Q: What does r2SCAN meta-GGA give for Ca2MgN (space group P63/mmc)?
A: The volume of the conventional unit cell is 192.1 Å³ and the number of atoms in the cell is 8.

Q: What does DFT-LDA give for Al5Sb3Se3 (space group Pmm2)?
A: The volume of the conventional unit cell (Z = 1) is 301.6 Å³.

Q: What does r2SCAN meta-GGA give for TiCuGa2 (space group P4/mmm)?
A: The volume of the conventional unit cell (4 atoms) is 57.01 Å³.

Task: estimate the MACE-MPA-0 (machine-learned potential) result for Ta3FePt (space group Cmme).
Answer: volume of the conventional unit cell 651.8 Å³ and number of formula units Z 8

Q: What does HSE06 hybrid DFT give for Ag3Y6Al2In (space group Immm)?
A: The volume of the conventional unit cell is 593.3 Å³ and the number of formula units Z is 2.

Task: estimate the r²SCAN+U result for MnF2 (manganous fluoride) (space group Pa-3).
Answer: volume of the conventional unit cell (12 atoms) 144.2 Å³

Q: What does DFT-LDA give for CdAg (space group R-3m)?
A: The volume of the conventional unit cell (hexagonal axes, Z = 3) is 105.2 Å³.

Task: estimate the r2SCAN meta-GGA result for Zr9Se2 (space group I4_1/amd).
Answer: volume of the conventional unit cell 1951 Å³ and number of atoms in the cell 88

Q: What does vdW-DF give for Al4S3Se3 (space group P2/m)?
A: The volume of the conventional unit cell is 221.2 Å³ and the number of formula units Z is 1.

Task: estimate the DFT (PBEsol) result for La4Co3IrGe4 (space group I-42m).
Answer: volume of the conventional unit cell 485.4 Å³ and number of formula units Z 2

Task: estimate the DFT-LDA result for MgYPdGa (space group F-43m).
Answer: volume of the conventional unit cell 293.5 Å³ and number of atoms in the cell 16

Task: estimate the r²SCAN+rVV10 result for Y8GaTe4Se3 (space group R-3m).
Answer: volume of the conventional unit cell (hexagonal axes) 1278 Å³, number of formula units Z 3 and volume per atom 26.63 Å³